With r²SCAN, we obtain for the (110) Ca5 O14 Te3 surface (Cmce) (terminated by O over Ca, from the bulk band edges) a conduction band minimum below the vacuum level of 2.18 eV. Calculations on the (010) surface of C16H15CdClN2O2S (P-1) (ending in H over H (out of CH), C (out of CH), H, 3 H, H and 3 C, from the bulk band edges) with HSE06 yield a conduction band minimum below the vacuum level of 2.74 eV.